Calculated properties

Formula & Method & Remark & Result \\
\hline
δ-MoN-type molybdenum mononitride (10$\bar{1}$1)/iridium(111) interface & r²SCAN+rVV10 & this method failed its lab check & work of separation 3.76 J/m²; work of adhesion (at most twice the metal's surface energy) 3.76 J/m²; contact angle 73 degrees \\
F-43m AlSb(110) on R3c Ag3AsS3(11-20) & r²SCAN+rVV10 & - & work of separation 0.763 J/m²; shortest distance across 2.30 Å; interface dipole 0.342 eV \\
Ti$_{2}$GaC(0001) with a Ta$_{2}$GaC(0001) overlayer & r²SCAN+rVV10 & - & work of separation 5.58 J/m²; shortest distance across 2.95 Å; contact potential 0.29 eV \\
zinc telluride (110) with a barium fluoride (110) overlayer & r²SCAN+rVV10 & - & work of separation 0.533 J/m²; shortest distance across 2.05 Å; interface dipole -2.21 eV \\